r²SCAN predicts that Y5ZrP6 (C2/m) has an elastic tensor component C11 of 186 GPa, an elastic tensor component C12 of 47.0 GPa, an elastic tensor component C13 of 61.0 GPa, an elastic tensor component C22 of 188 GPa, an elastic tensor component C23 of 61.6 GPa and an elastic tensor component C33 of 173 GPa.
r²SCAN predicts that monoclinic Pr2B5 (#15) has an elastic tensor component C11 of 224 GPa, an elastic tensor component C12 of 28.4 GPa, an elastic tensor component C13 of 73.7 GPa, an elastic tensor component C22 of 287 GPa, an elastic tensor component C23 of 40.7 GPa and an elastic tensor component C33 of 261 GPa.
r2SCAN+rVV10 gives SnICl (Pnma) an elastic tensor component C44 of 19.4 GPa, an elastic tensor component C55 of 7.2 GPa and an elastic tensor component C66 of 11.1 GPa.
r2SCAN+rVV10 gives triclinic C16H28Mg3N2O24 (#2) an elastic tensor component C44 of 19.8 GPa, an elastic tensor component C55 of 12.6 GPa, an elastic tensor component C66 of 13.0 GPa, an elastic tensor component C14 of 1.7 GPa, an elastic tensor component C15 of 2.4 GPa and an elastic tensor component C16 of 4.3 GPa.
r²SCAN predicts that orthorhombic Y3ZnS2 (#71) has an elastic tensor component C44 of 33.4 GPa, an elastic tensor component C55 of 79.7 GPa and an elastic tensor component C66 of 34.6 GPa.
r2SCAN+U+rVV10 predicts that triclinic CoSb2F12 (#2) has an elastic tensor component C44 of 21.4 GPa, an elastic tensor component C55 of 22.5 GPa, an elastic tensor component C66 of 18.1 GPa, an elastic tensor component C14 of -5.5 GPa, an elastic tensor component C15 of -2.0 GPa and an elastic tensor component C16 of 1.1 GPa.
r²SCAN predicts that monoclinic Ag5AsS5 (#12) has an elastic tensor component C46 of 2.8 GPa.
r²SCAN gives Ta3V2Mo3 (Immm) an elastic tensor component C44 of 104 GPa, an elastic tensor component C55 of 74.3 GPa and an elastic tensor component C66 of 61.2 GPa.